Computed values

intermetallic Ti3Ni3Pt2 in Pmmm
functional: DFT (r2SCAN)
absorptive part of the interband relative permittivity at 3 eV: 21
absorptive part of the interband relative permittivity at 5 eV: 9.1

Ba3Pd2As4 in C2/m
functional: r²SCAN+rVV10
absorptive part of the interband relative permittivity at 0.5 eV: 9.8
absorptive part of the interband relative permittivity at 0.75 eV: 5.8
absorptive part of the interband relative permittivity at 1 eV: 8.7
absorptive part of the interband relative permittivity at 1.25 eV: 8.3
absorptive part of the interband relative permittivity at 1.5 eV: 13
absorptive part of the interband relative permittivity at 2 eV: 14

LaScNiP2 in P63mc
functional: DFT (r2SCAN)
absorptive part of the interband relative permittivity at 0.5 eV: 1.1
absorptive part of the interband relative permittivity at 0.75 eV: 2.7
absorptive part of the interband relative permittivity at 1 eV: 12
absorptive part of the interband relative permittivity at 1.25 eV: 24
absorptive part of the interband relative permittivity at 1.5 eV: 23
absorptive part of the interband relative permittivity at 2 eV: 15

intermetallic Sr6Ag2Al in Fmmm
functional: DFT (r2SCAN)
absorptive part of the interband relative permittivity at 0.5 eV: 89
absorptive part of the interband relative permittivity at 0.75 eV: 34
absorptive part of the interband relative permittivity at 1 eV: 20
absorptive part of the interband relative permittivity at 1.25 eV: 17
absorptive part of the interband relative permittivity at 1.5 eV: 15
absorptive part of the interband relative permittivity at 2 eV: 6.9